Calculations on Zr<sub>6</sub>TiBi<sub>2</sub> in P-62m, hexagonal with r²SCAN yield an energy above hull of 0.0 meV/atom, a cohesive energy of 5.11 eV/atom, a states at Fermi level of 0.51 per eV per atom, an unenhanced Sommerfeld coefficient of 10.89 mJ/(mol K²), a density of 8.05 g/cm³ and a formation energy with spin-orbit coupling of -0.269 eV/atom.
Calculations on SrScZn<sub>17</sub> in R3m, rhombohedral with r²SCAN yield an energy above hull of 50 meV/atom, a cohesive energy of 1.81 eV/atom, a states at Fermi level of 0.25 per eV per atom, an unenhanced Sommerfeld coefficient of 11.0 mJ/(mol K²) and a density of 6.95 g/cm³.
Calculations on Bi<sub>2</sub>OSe<sub>2</sub> in P4/nmm, tetragonal with r2SCAN+D4, harmonic, at constant volume yield a harmonic heat capacity at 298 K by r2SCAN of 117.5 J/(mol K).
When Mg2Tl (Fe2P type, P-62m) is measured, the density is 6.05 g/cm³ (powder, X-ray density). Calculations on Mg2Tl in P-62m with r²SCAN yield an energy above hull of 0.0 meV/atom, a cohesive energy of 1.90 eV/atom, a states at Fermi level of 0.34 per eV per atom, an unenhanced Sommerfeld coefficient of 2.40 mJ/(mol K²), a density of 6.08 g/cm³ and a formation energy with spin-orbit coupling of -0.100 eV/atom.
Calculations on Na<sub>2</sub>Po<sub>5</sub> in C2/m, monoclinic with r2SCAN+rVV10 yield an energy above hull of 91 meV/atom, a cohesive energy of 2.43 eV/atom, a states at Fermi level of 0.42 per eV per atom, an unenhanced Sommerfeld coefficient of 7.00 mJ/(mol K²), a density of 7.24 g/cm³ and a formation energy with spin-orbit coupling of -0.311 eV/atom.
Calculations on Ta<sub>2</sub>Cr<sub>3</sub>Fe in R-3m, rhombohedral with PBEsol+DMFT yield an electronic heat capacity coefficient γ of 30.654 mJ/(mol K²).
Calculations on Y3TiSn2N2 in P3m1 with PBEsol+DMFT yield an electronic heat capacity coefficient γ of 9.968 mJ/(mol K²).
With r2SCAN, quasi-harmonic to first order, at constant pressure, with the electrons' part, if any, we obtain for Sc<sub>2</sub>IrO<sub>6</sub> in P4<sub>2</sub>/mnm, tetragonal a heat capacity at constant pressure at 300 K by r2SCAN of 171.0 J/(mol K).